Simulation summary

* tin telluride Sn6Te5 (C2/m, No. 12): r2SCAN unit cell volume (Z = 2) 707.4 Å³
* La3SbO7 (Cmcm, No. 63): r2SCAN unit cell volume (Z = 4) 661.3 Å³
* intermetallic Fe2PtCo (Pmmm, No. 47): MACE-MPA-0 (machine-learned potential) unit cell volume (4 atoms) 51.73 Å³
* NpSiTe (P2_1/m, No. 11): r2SCAN unit cell volume 154.4 Å³, number of atoms in the cell 6
* CsRbCa2Sb2 (P4mm): r2SCAN unit cell volume 256.0 Å³, number of atoms in the cell 6
* Li3Lu3Se5S (Cm, No. 8): r2SCAN unit cell volume (Z = 2) 520.9 Å³, volume per atom 21.70 Å³
* tantalum monoxide (R-3m, No. 166): TM unit cell volume (hexagonal axes, 6 atoms) 66.27 Å³
* potassium gallium hydride (Pnma, No. 62): r2SCAN unit cell volume (Z = 4) 355.4 Å³, volume per atom 14.81 Å³
* Pb2PdBr6 (P21/c): r2SCAN+rVV10 unit cell volume 523.3 Å³, number of formula units Z 2
* intermetallic Ti11Mo10Al59 (C2/m, No. 12): r2SCAN unit cell volume (Z = 2) 2446 Å³
* hafnium tungsten oxide HfWO4 (Cmmm, No. 65): r2SCAN unit cell volume 143.0 Å³, number of formula units Z 2
* Sc2Os (I4/mmm): r2SCAN unit cell volume 121.3 Å³, number of formula units Z 2, volume per atom 20.21 Å³
* scandium gallium aluminum oxide ScGaAl2O6 (R3, No. 146): PBEsol unit cell volume (hexagonal axes) 287.6 Å³, number of formula units Z 3, volume per atom 9.587 Å³
* intermetallic Y4Ir7Ga6 (Im-3m, No. 229): r2SCAN unit cell volume 585.5 Å³, number of atoms in the cell 34, volume per atom 17.22 Å³
* BaVO2H (P4/mmm, No. 123): HSE06 unit cell volume (Z = 1) 62.02 Å³, volume per atom 12.40 Å³
* Cu2VTeS3 (Cm, No. 8): rVV10 unit cell volume (14 atoms) 317.9 Å³
* scandium indium gallium nitride Sc3In3GaN7 (R3m, No. 160): PBEsol unit cell volume (hexagonal axes) 484.4 Å³, number of formula units Z 3
* Zr2Ru3NiSi2Ge (Amm2): r2SCAN unit cell volume 271.9 Å³, number of formula units Z 2
* LaAuOS (Cmme): PBEsol unit cell volume 301.0 Å³, number of atoms in the cell 16
* lithium bismuth titanium oxide LiBiTi2O6 (Pmm2, No. 25): SevenNet-0 (machine-learned potential) unit cell volume (Z = 1) 137.0 Å³, volume per atom 13.70 Å³
* rock-salt SrSe (Fm-3m): PET-OMat-S (machine-learned potential) unit cell volume 250.6 Å³, number of formula units Z 4
* Pb5HgSe5Te (P3m1, No. 156): PET-OMat-S (machine-learned potential) unit cell volume 443.8 Å³, number of formula units Z 1
* Pb4SnSe2Te3 (I4mm): HSE06 unit cell volume (20 atoms) 646.8 Å³
* SrAgP (P-6m2): PET-OMAD-S (machine-learned potential) unit cell volume (Z = 1) 68.36 Å³, volume per atom 22.79 Å³
* Sc5AgIn2 (Cmmm): r2SCAN unit cell volume 360.3 Å³, number of formula units Z 2, volume per atom 22.52 Å³
* BST50 (P4/mmm, No. 123): r2SCAN+rVV10 unit cell volume (10 atoms) 122.3 Å³
* barium lanthanum gallium oxide BaLaGaO4 (I4mm, No. 107): PBE unit cell volume 205.0 Å³, number of atoms in the cell 14, volume per atom 14.64 Å³
* rhombohedral silver bismuth selenide: r2SCAN unit cell volume (hexagonal axes, 12 atoms) 298.3 Å³
* titanium vanadium aluminum nitride Ti3VAl2N2 (P-3m1, No. 164): PET-OMat-S (machine-learned potential) unit cell volume 206.3 Å³, number of atoms in the cell 16, volume per atom 12.90 Å³
* magnesium iron antimonide MgFeSb (P4/nmm, No. 129): r2SCAN unit cell volume (6 atoms) 116.3 Å³, volume per atom 19.39 Å³
* SrMnZr7O16 (P1): r2SCAN0 unit cell volume 308.8 Å³, number of atoms in the cell 25
* Zn2SiGeP4 (I-4, No. 82): MACE-MPA-0 (machine-learned potential) unit cell volume 320.8 Å³, number of formula units Z 2